1. Ta2O5(110)–Ta(110) interface: r2SCAN+rVV10 interlayer distance at the interface 1.23 angstrom
2. 4H-structured SiC(11−20)–CoAl(110) interface: r2SCAN+rVV10 interlayer distance at the interface 1.77 angstrom
3. Sr-terminated SrZrO3(101)–Ir(111) interface: r2SCAN+rVV10 interlayer distance at the interface 2.40 angstrom
4. graphite-structured C(0001)–CuPd(110) interface: r2SCAN+rVV10 interlayer distance at the interface 3.09 angstrom
5. Ir(111) on LiNbO3(11−20) (lithium niobate structure): r2SCAN+rVV10 interlayer distance at the interface 1.74 angstrom
6. InTaO4(−111)–Ni(111) interface: r2SCAN+rVV10 interlayer distance at the interface 1.55 angstrom